Simulation summary

With GGA-PBEsol, we obtain for TaW$_{4}$Nb$_{3}$ in #65 a cell volume V of 263.7 Å³ and a number of formula units Z of 2.

With MACE-MPA-0 (machine-learned potential), we obtain for HfPdCu in P4/mmm a cell volume V (Z = 2) of 97.98 Å³ and a volume per atom of 16.33 Å³.

Calculations on ZrPt$_{6}$Si$_{4}$ in #187 with GGA-PBEsol yield a cell volume V (Z = 1) of 165.7 Å³ and a volume per atom of 15.06 Å³.

With GFN1-xTB (tight binding), we obtain for In3Al2P5 in P4/mmm a cell volume V of 199.5 Å³ and a number of formula units Z of 1.

With rVV10, we obtain for Pd2Se3 in R-3m a cell volume V (hexagonal axes) of 304.9 Å³ and a number of atoms in the cell of 15.

With r2SCAN meta-GGA, we obtain for BaSr3 in Fm-3m a cell volume V of 925.1 Å³ and a number of atoms in the cell of 16.

With r2SCAN meta-GGA, we obtain for Hf$_{4}$Ni$_{3}$Au in #38 a cell volume V (Z = 2) of 272.2 Å³.

Calculations on HfTiO4 in C2/m with r2SCAN meta-GGA yield a cell volume V of 306.9 Å³ and a number of atoms in the cell of 24.

Calculations on hexagonal Ti$_{3}$Sn with r2SCAN meta-GGA yield a cell volume V of 142.6 Å³ and a number of atoms in the cell of 8.

With optPBE-vdW, we obtain for Ba$_{2}$Zn$_{7}$Tl in #115 a cell volume V of 242.7 Å³, a number of atoms in the cell of 10 and a volume per atom of 24.27 Å³.

Calculations on TiIn$_{4}$N$_{5}$ in #119 with TM yield a cell volume V (20 atoms) of 299.7 Å³ and a volume per atom of 14.98 Å³.

Calculations on MgHfTaN$_{3}$ in #186 with r2SCAN meta-GGA yield a cell volume V of 129.8 Å³ and a number of formula units Z of 2.

With GGA-PBEsol, we obtain for rocksalt zinc telluride in #225 a cell volume V (Z = 4) of 180.2 Å³ and a volume per atom of 22.52 Å³.

Calculations on InBiS2 in Cm with vdW-DF2 yield a cell volume V (Z = 2) of 245.1 Å³ and a volume per atom of 30.63 Å³.

With MACE-MPA-0 (machine-learned potential), we obtain for Ca$_{4}$CSI$_{2}$ in #12 a cell volume V (Z = 2) of 428.7 Å³ and a volume per atom of 26.80 Å³.

Calculations on Pd$_{2}$GeSi in #31 with GGA-PBEsol yield a cell volume V (8 atoms) of 121.5 Å³.

With r2SCAN+rVV10, we obtain for Cs in Fm-3m a cell volume V of 473.7 Å³, a number of atoms in the cell of 4 and a volume per atom of 118.4 Å³.

With rev-vdW-DF2, we obtain for In$_{3}$GaAs$_{4}$ in #160 a cell volume V (hexagonal axes) of 678.3 Å³, a number of formula units Z of 3 and a volume per atom of 28.26 Å³.

With MACE-MPA-0 (machine-learned potential), we obtain for Pb$_{3}$SnTe$_{4}$ in #65 a cell volume V of 556.2 Å³ and a number of formula units Z of 2.

With PBE+D3(BJ), we obtain for Td-tungsten diselenide a cell volume V of 245.2 Å³ and a number of atoms in the cell of 12.

With GGA-PBEsol, we obtain for Zr5C2O3 in R-3m a cell volume V (hexagonal axes, Z = 3) of 365.8 Å³.

Calculations on Ag$_{2}$ZnSiO$_{4}$ in #7 with SG4 yield a cell volume V of 205.1 Å³ and a number of atoms in the cell of 16.

With MACE-MPA-0 (machine-learned potential), we obtain for orthorhombic Cd₄SSeTe₂ in Pmm2 a cell volume V of 257.3 Å³ and a number of formula units Z of 1.

Calculations on Lu$_{14}$ZrTe$_{18}$ in #1 with r2SCAN+rVV10 yield a cell volume V of 948.1 Å³, a number of formula units Z of 1 and a volume per atom of 28.73 Å³.

With r2SCAN+rVV10, we obtain for boron nitride (BN) in #187 a cell volume V of 35.24 Å³ and a number of formula units Z of 2.

With GGA-PBEsol, we obtain for Ti$_{2}$B$_{2}$C in #166 a cell volume V (hexagonal axes) of 135.0 Å³, a number of formula units Z of 3 and a volume per atom of 9.000 Å³.

With r2SCAN meta-GGA, we obtain for YbCo2Al8 in Pbam a cell volume V (44 atoms) of 689.5 Å³.

Calculations on CsCaVF$_{7}$ in #63 with PBE+U yield a cell volume V of 650.0 Å³ and a number of atoms in the cell of 40.

Calculations on VHfTaTe6 in P3m1 with PBE+D3(BJ) yield a cell volume V of 232.2 Å³ and a number of atoms in the cell of 9.

Calculations on h-lutetium manganite in #185 with revPBE yield a cell volume V (Z = 6) of 372.0 Å³.

With r2SCAN+D3(BJ), we obtain for orthorhombic silicon disulfide a cell volume V of 291.3 Å³ and a number of atoms in the cell of 12.

With HSE06 hybrid DFT, we obtain for K2NiF4-type Ca2SiO4 in I4/mmm a cell volume V (Z = 2) of 147.9 Å³.